Calculated properties

Ce2Rh3Sn5 intermetallic (Cmc21) | r2SCAN meta-GGA | 5s-projected electron count per Sn site in the occupied bands 1.3 | occupied Sn 5s band center relative to the Fermi level -7.54 eV | 5p-projected electron count per Sn site in the occupied bands 2.5 | occupied Sn 5p band center relative to the Fermi level -2.95 eV
cesium cobalt iron sulfide Cs2CoFeS4 (Fddd) | r2SCAN+rVV10 | 3p-projected electron count per S site in the occupied bands 4.9 | occupied S 3p band center relative to the Fermi level -2.93 eV